First-principles data

We ran PET-OMat-S (machine-learned potential) on Cs4Sb3As2P [Cm] and found that its unit-cell volume is 926.0 Å³ and its number of formula units Z is 2. We ran r2SCAN0 on cubic Mg₃ZnTe₄ [P4̄3m] and found that its volume of the unit cell is 257.0 Å³, its number of atoms in the cell is 8 and its volume per atom is 32.13 Å³. We ran r2SCAN on HfZr3N4 [Pmmm] and found that its unit cell volume (8 atoms) is 95.42 Å³. We ran r2SCAN on cubic LaMn₃Ti₄O₁₂ [Im3̄] and found that its unit cell volume (Z = 2) is 432.8 Å³.